Computed values

r²SCAN run on SrLaIn4 (space group Imm2) finished: volume of the conventional unit cell = 349.6 Å³, number of formula units Z = 2, volume per atom = 29.13 Å³
r²SCAN run on simple cubic Si finished: volume of the conventional unit cell (1 atom) = 16.12 Å³, volume per atom = 16.12 Å³
PBEsol run on Zr2Ti2Ge3 (space group C2/m) finished: volume of the conventional unit cell (Z = 2) = 273.0 Å³, volume per atom = 19.50 Å³
vdW-DF run on PbBrI (space group C2/m) finished: volume of the conventional unit cell = 497.5 Å³, number of atoms in the cell = 12
r2SCAN+rVV10 run on triclinic Ga₂InAs₂Sb (space group P1, No. 1) finished: volume of the conventional unit cell = 157.2 Å³, number of formula units Z = 1, volume per atom = 26.20 Å³
PET-MAD-S 1.6+D3(BJ) (machine-learned potential) run on rock-salt NaF (space group Fm3̄m, No. 225) finished: volume of the conventional unit cell (8 atoms) = 95.14 Å³
r²SCAN run on ZrN (space group P63/mmc) finished: volume of the conventional unit cell = 48.24 Å³, number of atoms in the cell = 4
r2SCAN+D3(BJ) run on triclinic MoOBr₄ (space group P1, No. 1) finished: volume of the conventional unit cell = 157.3 Å³, number of atoms in the cell = 6, volume per atom = 26.21 Å³